DFT results

FeSn2 (iron distannide) in Fddd was studied in SCAN+rVV10, where its magnetic moment equals 2.35 μB per formula unit.
Sb2Te3 (diantimony tritelluride) in Pnma was studied in HSE06+D3, where its total magnetic moment equals 0.00 μB per formula unit.
Within HSE06, Sr4V4O11 in C2/c is found to have a magnetic moment per formula unit of 0.00 μB.
Within r2SCAN+rVV10, RbSn2Br5 in I4/mcm is found to have a net moment m per formula unit of 0.00 μB.
Within PBEsol, Ba2BiH2 in I4/mmm is found to have a total magnetization of 0.00 μB per formula unit.
Sc3Cu in Pnma was studied in r2SCAN+rVV10, where its total spin moment equals 0.00 μB/formula unit.
Within PBE, Cs2MnCuI6 in P-3m1 (remark: another spin order may be lower) is found to have a magnetic moment of 4.00 μB/formula unit.
YHfTaO6 in Pc was studied in HSE06, where its magnetic moment equals 0.00 μB/formula unit.
Li3Hg in P63/mmc was studied in PBE, where its total spin moment per formula unit equals 0.00 μB.
CrMn6SnN2 in P4/mmm was studied in r2SCAN, where its magnetic moment equals 4.56 μB/formula unit.
La2FeRh2Zn in Pnma was studied in PBE, where its magnetic moment equals 0.00 μB per formula unit.
Within HSEsol, RuRh4Co5 in P4/mmm (remark: another spin order may be lower) is found to have a magnetic moment of 17.55 μB/formula unit.
Within r2SCAN, CrNi15Sn4 in P4/mmm is found to have a magnetic moment of 1.6 μB per formula unit.
LiBe2BO4 in I-4 was studied in r2SCAN, where its magnetic moment per formula unit equals 0.00 μB.
CuTaVO6 in P1 was studied in PBEsol+SOC (remark: not the ground state), where its total spin moment equals 1.00 μB/formula unit.
Within r2SCAN+rVV10, Ag2MgSiO4 in I-4 is found to have a net moment of 0.00 μB/formula unit.
Within PBEsol, Fe8Pt2NiPd in C2/m (remark: another spin order may be lower) is found to have a net moment m per formula unit of 22.44 μB.
Within r2SCAN, TlAlIrO6 in P-31c is found to have a total spin moment of 0.00 μB/formula unit.
Li3Ce2TiSe6 in C2/m was studied in r2SCAN, where its net moment per formula unit equals 0.00 μB.
Within r2SCAN, NaCuZrSe3 in Pnma is found to have a net magnetic moment of 0.00 μB per formula unit.
Y(BH4)Br2 in C2/c was studied in r2SCAN+rVV10, where its total spin moment equals 0.00 μB/formula unit.
TlGaO2 in R32 was studied in r2SCAN, where its total spin moment equals 0.00 μB/formula unit.
Within r2SCAN, MnFeO2 in R-3m is found to have a net moment m per formula unit of 0.00 μB.
Within r2SCAN, MgF2 (magnesium difluoride) in I4/m is found to have a total spin moment of 0.00 μB per formula unit.
Within r2SCAN, Rb2Li2HfSe4 in C222 is found to have a total spin moment of 0.00 μB per formula unit.
Ba3Ni4P4H2 in I4/mmm was studied in r2SCAN, where its magnetic moment equals 0.00 μB per formula unit.
Within r2SCAN, BaMgMoO5 in P21/c is found to have a total spin moment of 0.00 μB per formula unit.
Pu4LaCo3 in I4/mcm was studied in r2SCAN (remark: doubtful; another spin order may be lower), where its net magnetic moment equals 20.90 μB/formula unit.
Within r2SCAN+rVV10, Li3CaMnN3 in R-3 is found to have a net moment per formula unit of 0.00 μB.
C7H7Cl2CuN7 in P-1 was studied in r2SCAN+D3(BJ), where its net moment m per formula unit equals 1.00 μB.
Within r2SCAN, MgNi2Pd5 in P4/mmm is found to have a magnetic moment of 2.95 μB per formula unit.
Ba2SrCoSe6 in Fm-3m was studied in BLYP (remark: another spin order may be lower), where its total magnetic moment per formula unit equals 0.66 μB.